According to r²SCAN+U+rVV10, KMnPuCl6 (space group No. 163) has an energy above hull of 46 meV/atom, a density of 3.45 g/cm³ and a formation energy with spin-orbit coupling of -2.088 eV/atom. At the r²SCAN level, CaPdZnSi2 (space group I-4m2) shows a plasma energy of 5.2 eV, a root mean square Fermi speed of 0.83 ×10⁶ m/s, a states of both spins at Fermi level of 0.26 per eV per atom, an electron phonon coupling lambda of 0.26, a transport electron phonon coupling of 0.28 and a phonon energy below which half of the transport coupling lies of 15 meV. According to r²SCAN, LaYZn2Ge2 (space group No. 194) has a mean Bader charge (La) of 1.52 e, a mean Bader charge (Y) of 1.64 e, a mean Bader charge (Zn) of -0.37 e and a mean Bader charge (Ge) of -1.21 e. At the WC level, ordered Ba0.5Ca0.5 (space group No. 129) shows a density of states within about 0.2 eV of the Fermi level of 1.218 states/eV per atom and a mean Fermi velocity of 2.127 10⁵ m/s. At the r²SCAN level, a (111)-oriented D03 LaMg3 surface (top layer half a plane of Mg, then La) shows a work function of 3.04 eV. At the r²SCAN+rVV10 with HSE06 band edges level, monolayer phosphorene on RuAl(110) (remark: the sheet didn't stay whole; this method failed a lab check: a barrier's change between two contacts, against spectra) shows an electron barrier of 0.393 eV and a hole barrier of 1.124 eV. At the r²SCAN+rVV10 and r²SCAN level, Tl2SiS3 (space group No. 2) shows an electron Frohlich coupling of 2.15, an electron polaron binding of 42 meV, an electron polaron mass of 0.80 m_e and a mean longitudinal polar phonon of 19 meV. According to r²SCAN, FePd6Au2 (space group No. 12) has an elastic constant (C44) of 75.1 GPa, an elastic constant (C55) of 45.6 GPa, an elastic constant (C66) of 79.5 GPa, an elastic constant (C15) of 21.3 GPa, an elastic constant (C25) of -2.3 GPa and an elastic constant (C35) of -30.4 GPa.